DFT results

According to MACE-MPA-0 (machine-learned potential), SrYMg4Pt2 (#38) has a cell volume V of 372.4 Å³ and a number of atoms in the cell of 16.

According to GGA-PBEsol, CdAg4As2 (#166) has a unit cell volume (hexagonal axes, Z = 3) of 378.3 Å³.

According to PBE+D3, InGaS2 (P-6m2) has a volume of the conventional unit cell of 193.1 Å³ and a number of formula units Z of 2.

According to MACE-MPA-0+D3(BJ) (machine-learned potential), SiO2 (Fd-3m) has a unit-cell volume of 412.2 Å³ and a number of formula units Z of 8.

At the MACE-MPA-0 (machine-learned potential) level, Y2PdO4 (#139) shows a cell volume (Z = 2) of 187.6 Å³ and a volume per atom of 13.40 Å³.

At the HSE06+D3(BJ) level, 1T-TaTe2 (P-3m1) shows a volume of the unit cell (Z = 1) of 73.17 Å³.

At the GGA-PBEsol level, HfZrNi6 (#187) shows a volume of the conventional unit cell of 99.96 Å³ and a number of atoms in the cell of 8.

According to GGA-PBEsol, Cs4Mg2Pb2As3P (#42) has a unit-cell volume of 1593 Å³, a number of formula units Z of 4 and a volume per atom of 33.19 Å³.

According to PET-OMAD-S (machine-learned potential), CN (#186) has a unit-cell volume of 22.17 Å³ and a number of formula units Z of 2.

According to r2SCANh, LaAuOS (#129) has a volume of the conventional unit cell (8 atoms) of 149.0 Å³ and a volume per atom of 18.62 Å³.

According to revPBE, HfTi3Si4 (#6) has a cell volume of 126.4 Å³ and a number of formula units Z of 1.

According to HSE, TaOsFeZn (#44) (remark: doubtful) has a conventional cell volume of 118.4 Å³ and a number of formula units Z of 2.

At the r²SCAN level, MnCu2 (#57) shows a cell volume V of 447.1 Å³ and a number of formula units Z of 12.

At the r²SCAN level, La2Ti4O11 (#161) shows a cell volume V (hexagonal axes, Z = 6) of 1152 Å³.

At the r²SCAN level, Ga2Se5 (C2/m) shows a volume of the conventional unit cell of 370.7 Å³ and a number of atoms in the cell of 14.

At the GGA-PBEsol level, Cu2ZnSnS4 (#121) shows a unit cell volume (16 atoms) of 310.5 Å³.

At the r2SCAN+U level, NiO (#87) shows a unit cell volume of 214.9 Å³ and a number of atoms in the cell of 16.

At the r2SCAN+D4+SOC level, C2H12Ga2N2 (#14) shows a unit cell volume (Z = 2) of 339.9 Å³.

At the r²SCAN level, Os3Te8 (#148) shows a unit cell volume (hexagonal axes) of 826.0 Å³ and a number of atoms in the cell of 33.

At the DFT-LDA level, Zr3TiO (#221) shows a unit-cell volume (Z = 1) of 84.10 Å³ and a volume per atom of 16.82 Å³.

At the WC level, NaLiTe2 (#156) shows a unit cell volume of 227.3 Å³ and a number of formula units Z of 2.

At the GGA-PBE level, La2AgGaSb4 (#115) shows a unit cell volume (8 atoms) of 218.8 Å³ and a volume per atom of 27.35 Å³.

According to DFT-LDA, WPt4 (#87) has a conventional cell volume of 148.0 Å³ and a number of formula units Z of 2.

According to r²SCAN, La2AsSb (#123) has a volume of the conventional unit cell of 130.6 Å³ and a number of formula units Z of 1.